At the r2SCAN meta-GGA level, orthorhombic La₂Ni₂Sn₃ (space group Cmcm) shows a mean interband ε″ (800–2500 nm) of 29.
At the r2SCAN meta-GGA level, Ti3Mn2Pd (space group P4/mmm) shows a mean interband ε″ (800–2500 nm) of 42.
At the r2SCAN meta-GGA level, monoclinic Ba₃Au₂Si₄ (space group C2/m) shows a mean interband ε″ (800–2500 nm) of 18.
At the r2SCAN meta-GGA level, orthorhombic La₇Co₂Sn₃ (space group Cmmm) shows a mean interband ε″ (800–2500 nm) of 38.
At the r2SCAN meta-GGA level, orthorhombic MgRhGa₂ (space group Cmcm) shows a mean interband ε″ (800–2500 nm) of 27.
At the r2SCAN meta-GGA level, orthorhombic Pd₈Zn₂In (space group Immm) shows a mean interband ε″ (800–2500 nm) of 40.
According to r2SCAN meta-GGA, Mg2Ag2Au3 (space group C2/m) has a mean interband ε″ (800–2500 nm) of 48.
At the r2SCAN meta-GGA level, tetragonal RhIrAl₂ (space group P4/mmm) shows a mean interband ε″ (800–2500 nm) of 24.
At the r2SCAN meta-GGA level, monoclinic SrAuSn₂ (space group P2₁/m) shows a mean interband ε″ (800–2500 nm) of 25.
According to r2SCAN meta-GGA, Sc3Ag4Sn4 (space group Immm) has a mean interband ε″ (800–2500 nm) of 23.